A15 Ti3Ir (space group Pm-3n) by DFT-r2SCAN => cell volume V (8 atoms) 125.3 Å³
tetragonal CuAgIn5Sn (space group P4mm) by DFT-r2SCAN => unit-cell volume (Z = 1) 182.1 Å³
K2BaBi3O9 (space group P-3m1) by r2SCAN+rVV10 => conventional cell volume (Z = 1) 226.2 Å³, volume per atom 15.08 Å³
trigonal KTl3Mo2O8 (space group P-3m1) by DFT-r2SCAN => volume of the conventional unit cell (Z = 1) 269.8 Å³
cinnabar (HgS) (space group P3221) by PBEsol+D3 => cell volume (Z = 3) 121.4 Å³, volume per atom 20.24 Å³
orthorhombic RbFe2S3 (space group Cmcm) by DFT-PBE => conventional cell volume (Z = 4) 579.6 Å³
La2Cd2Ge (space group Cmcm) by DFT-PBEsol => conventional cell volume (20 atoms) 545.0 Å³, volume per atom 27.25 Å³
tetragonal Sr2TeSe (space group P4/mmm) by PET-MAD-S 1.6 (machine-learned potential) => conventional cell volume 122.9 Å³, number of formula units Z 1
cubic CaLaCuGa (space group F-43m) by PET-OMat-S (machine-learned potential) => volume of the conventional unit cell 396.4 Å³, number of atoms in the cell 16, volume per atom 24.78 Å³
rhombohedral Ca3Mn5O12 (space group R3) by DFT-r2SCAN => unit-cell volume (hexagonal axes) 663.6 Å³, number of atoms in the cell 60
orthorhombic Si (space group Cmmm) by MACE-MPA-0 (machine-learned potential) => cell volume V (2 atoms) 29.98 Å³, volume per atom 14.99 Å³
rhombohedral Mg3Zn2O5 (space group R-3m) by rigid-ion Morse (force field) => conventional cell volume (hexagonal axes) 280.0 Å³, number of formula units Z 3